crystal & symmetry & method & result \\
\hline
CaAuO2 (calcium gold oxide) & #12 & r2SCAN & lowest Γ-point phonon frequency excluding acoustic modes (imaginary reported as negative) 76.27 1/cm; linear CTE α_avg (300 K) 9.978 ×10⁻⁶ K⁻¹; Grüneisen coefficient at a temperature of 300 K 1.281; heat capacity at constant pressure (300 K) 84.28 J/(mol K); entropy at 298.15 K 100.60 J/(mol K) \\
Nb2Cr3N5 (niobium chromium nitride) & #187 & PBEsol+DMFT & γ 29.77 mJ/(mol K²) \\
PtNi2Te3S3 & R3 & PBEsol+DMFT & γ 9.135 mJ/(mol K²) \\
Zr3VO (zirconium vanadium oxide) & #221 & PBEsol+DMFT & γ 14.240 mJ/(mol K²) \\
Y6TeO12 & #148 & r2SCAN & heat capacity at constant volume (50 K) 46 J/(mol K); heat capacity at constant volume (100 K) 144 J/(mol K); heat capacity at constant volume (200 K) 294 J/(mol K); heat capacity at constant volume (298 K) 369 J/(mol K); heat capacity at constant volume (600 K) 443 J/(mol K); heat capacity at constant volume (1000 K) 462 J/(mol K) \\
MnNiS2 (manganese nickel sulfide) & #115 & PBEsol+DMFT & γ 10.716 mJ/(mol K²) \\
LaTi2Rh2 intermetallic & #139 & r2SCAN & ΔE_hull 40 meV/atom; cohesive energy (E_coh) 5.52 eV atom⁻¹; DOS(EF) 0.93 per eV per atom; bare electronic specific heat coefficient γ 10.90 mJ/(mol K²); ρ 7.34 g cm⁻³ \\
AlGa2PAs2 & #8 & PBEsol & lowest Γ-point phonon frequency excluding acoustic modes (imaginary reported as negative) 82.13 1/cm; linear CTE α_avg (300 K) 4.539 ×10⁻⁶ K⁻¹; Grüneisen coefficient at a temperature of 300 K 0.602; heat capacity at constant pressure (300 K) 134.70 J/(mol K); entropy at 298.15 K 176.58 J/(mol K) \\
CoNi2 intermetallic & #164 & r2SCAN & ΔE_hull 19 meV/atom; cohesive energy (E_coh) 4.68 eV atom⁻¹; DOS(EF) 0.98 per eV per atom; bare electronic specific heat coefficient γ 6.93 mJ/(mol K²); ρ 9.23 g cm⁻³ \\
Ca4InGe4 & C2/c & r2SCAN & ΔE_hull 5 meV/atom; cohesive energy (E_coh) 3.61 eV atom⁻¹; DOS(EF) 0.24 per eV per atom; bare electronic specific heat coefficient γ 5.04 mJ/(mol K²); ρ 4.26 g cm⁻³ \\
IrRu intermetallic & #51 & PBEsol & linear CTE α_avg (300 K) 5.825 ×10⁻⁶ K⁻¹; Grüneisen coefficient at a temperature of 300 K 2.235; heat capacity at constant pressure (300 K) 48.62 J/(mol K); entropy at 298.15 K 62.24 J/(mol K) \\
wurtzite-derived WZn3N4 & - & first-order quasi-harmonic phonons in HSE06 (with r²SCAN's k-mesh correction) & αL (directional avg., 300 K, HSE06) 5.5 ×10⁻⁶ K⁻¹; mean linear thermal expansion coefficient from 300 to 1000 K calculated with HSE06 6.8 ×10⁻⁶ K⁻¹; mode-averaged Gruneisen parameter ⟨γ⟩ from HSE06 at T = 300 K 1.00; HSE06 thermal pressure coefficient at 300 K 2.52 MPa/K; Reuss bound on the bulk modulus at 300 K calculated with the HSE06 hybrid functional 152.0 GPa; Cp(300 K) from HSE06 151.2 J/(mol K) \\
Pd3Te4 (palladium telluride) & #12 & r²SCAN, harmonic & band-edge frequency ratio f_upper/f_lower of the first phononic bandgap calculated with r2SCAN (1 if no gap exists) 1; E_ZPE (r2SCAN) 19.8 meV/atom; S_vib(298 K, r2SCAN) 307.3 J/(mol K) \\
NbCoIrZn intermetallic & #216 & r2SCAN & ΔE_hull 0.0 meV/atom; cohesive energy (E_coh) 5.33 eV atom⁻¹; DOS(EF) 0.33 per eV per atom; bare electronic specific heat coefficient γ 3.12 mJ/(mol K²); ρ 11.99 g cm⁻³; ΔHf (incl. SOC) -0.388 eV atom⁻¹ \\
Mg5Pd2Au intermetallic & #55 & r2SCAN & ΔE_hull 43 meV/atom; cohesive energy (E_coh) 3.05 eV atom⁻¹; DOS(EF) 0.28 per eV per atom; bare electronic specific heat coefficient γ 5.36 mJ/(mol K²); ρ 6.31 g cm⁻³; ΔHf (incl. SOC) -0.536 eV atom⁻¹ \\
C6HN2OS4 & Fdd2 & r²SCAN+rVV10 & ΔE_hull 340 meV/atom; cohesive energy (E_coh) 5.10 eV atom⁻¹; DOS(EF) 0.29 per eV per atom; bare electronic specific heat coefficient γ 9.7 mJ/(mol K²); ρ 2.16 g cm⁻³ \\
Y6GaSe2S3 & C2/m & r2SCAN & ΔE_hull 10 meV/atom; cohesive energy (E_coh) 5.42 eV atom⁻¹; DOS(EF) 0.34 per eV per atom; bare electronic specific heat coefficient γ 9.7 mJ/(mol K²); ρ 5.17 g cm⁻³ \\
W3Ge (tungsten germanide) & #223 & r2SCAN & ΔE_hull 176 meV/atom; cohesive energy (E_coh) 6.77 eV atom⁻¹; DOS(EF) 0.41 per eV per atom; bare electronic specific heat coefficient γ 3.84 mJ/(mol K²); ρ 16.96 g cm⁻³; ΔHf (incl. SOC) 0.203 eV atom⁻¹ \\
La2(HPO3)3·2H2O & #2 & r2SCAN & heat capacity at constant volume (50 K) 69 J/(mol K); heat capacity at constant volume (100 K) 161 J/(mol K); heat capacity at constant volume (200 K) 264 J/(mol K); heat capacity at constant volume (298 K) 331 J/(mol K); heat capacity at constant volume (600 K) 439 J/(mol K); heat capacity at constant volume (1000 K) 497 J/(mol K) \\
CuBaP2O7 & #2 & r2SCAN & vib. entropy (50 K) 19 J/(mol K); vib. entropy (100 K) 59 J/(mol K); vib. entropy (200 K) 139 J/(mol K); vib. entropy (298 K) 205 J/(mol K); vib. entropy (600 K) 354 J/(mol K); vib. entropy (1000 K) 482 J/(mol K) \\
Ti3Si & Pm-3m & r2SCAN & ΔE_hull 97 meV/atom; cohesive energy (E_coh) 5.12 eV atom⁻¹; DOS(EF) 0.84 per eV per atom; bare electronic specific heat coefficient γ 7.96 mJ/(mol K²); ρ 4.59 g cm⁻³ \\
Ta2InC & P63/mmc & r2SCAN & ΔE_hull 59 meV/atom; cohesive energy (E_coh) 6.95 eV atom⁻¹; DOS(EF) 0.40 per eV per atom; bare electronic specific heat coefficient γ 3.76 mJ/(mol K²); ρ 13.07 g cm⁻³; ΔHf (incl. SOC) -0.468 eV atom⁻¹ \\
ScZrFe2 & Fm-3m & r2SCAN & ΔE_hull 205 meV/atom; cohesive energy (E_coh) 4.72 eV atom⁻¹; DOS(EF) 1.12 per eV per atom; bare electronic specific heat coefficient γ 10.56 mJ/(mol K²); ρ 6.28 g cm⁻³ \\
Y3PdIn2 intermetallic & #164 & PBEsol+DMFT & γ 11.376 mJ/(mol K²) \\